Computed values

Sc₂NiRuGa₂ (space group Pmma, no. 51), 2/2 superlattice
functional: DFT-PBEsol
near-Fermi-level density of states (DOS, window half-width ≈ 0.4 eV): 0.789 states/eV per atom

Ta₇Cu₆ (space group R-3m, no. 166)
functional: WC
near-Fermi-level density of states (DOS, window half-width ≈ 0.4 eV): 0.770 states/eV per atom

Mo₂ZnO₄ (space group Fd-3m, no. 227), -0.75% strain applied along the [110] axis
functional: DFT-PBEsol
near-Fermi-level density of states (DOS, window half-width ≈ 0.4 eV): 0.490 states/eV per atom
ΔE vs. the undeformed cell: 0.218 meV per atom
axial stress under uniaxial loading (tensile positive): -0.772 GPa

Ti₇VC₄ (space group R3m, no. 160)
functional: DFT-PBEsol
near-Fermi-level density of states (DOS, window half-width ≈ 0.4 eV): 0.624 states/eV per atom

CaPdBr₅ (space group C2/c, no. 15)
functional: WC
near-Fermi-level density of states (DOS, window half-width ≈ 0.4 eV): 0.147 states/eV per atom

nickel digermanide (NiGe₂) (space group Cmce, no. 64), +1.5% shear deformation between [100] and [010]
functional: DFT-r2SCAN
near-Fermi-level density of states (DOS, window half-width ≈ 0.4 eV): 0.353 states/eV per atom
ΔE vs. the undeformed cell: 0.374 meV per atom
shearing stress (τ): 0.543 GPa

Hf₂TiCrN₄ (space group Cmmm, no. 65)
functional: SOGGA11
near-Fermi-level density of states (DOS, window half-width ≈ 0.4 eV): 0.570 states/eV per atom
spin polarisation in the vicinity of the Fermi level: -0.15 %
maximum spin magnetic moment on a single atom: 1.796 Bohr magnetons

Y6FeTe2 (space group P-62m), Cl substituting for Te, 1 in 6
functional: DFT-r2SCAN
near-Fermi-level density of states (DOS, window half-width ≈ 0.4 eV): 0.849 states/eV per atom
spin polarisation in the vicinity of the Fermi level: 2.89 %
total spin moment per cell: 3.792 Bohr magnetons
maximum spin magnetic moment on a single atom: 2.603 Bohr magnetons